Computed values

| compound | space group | experiment | method | formation enthalpy [eV per atom] |
|---|---|---|---|---|
| C10H19NO6 | P1, #1 | - | r²SCAN+rVV10 | -0.4 |
| B2 RuSi | - | RuSi (phase not stated): formation enthalpy -84.098 kJ/mol | r2SCAN meta-GGA | -0.6 |
| Al3NP2 | C222, #21 | - | HSE06 hybrid DFT | -0.8 |
| ordered Mg0.5Cd0.25Zn0.25S | Amm2, #38 | - | OFR2 | -1.1 |
| Sc2In3NpSe6 | C2/m, #12 | - | r²SCAN+rVV10 | -1.3 |
| Ba6Bi2PSe | P2_1/c, #14 | - | r²SCAN+rVV10 | -1.4 |
| NiRuIr2 | P4/mmm, #123 | - | r2SCAN meta-GGA | 0.0 |
| Ba(SeH)F | Amm2, #38 | - | r2SCAN meta-GGA | -2.2 |